Calculated properties

orthorhombic MoTiN2 in Pnma | PBEsol+DMFT at 600 K | relative DMFT spectral weight of the magnetic ions at the poorer gap edge (taken as 0 for no gap or a gap set by a wide band): 0.00 %
R-3 ZnSnF6(01-12) with an I41/amd BaCu2O2(100) overlayer | r2SCAN+rVV10 | work of separation (WoS): 0.45 J/m2 | shortest interfacial contact distance: 2.10 Å | interface dipole barrier: -2.25 eV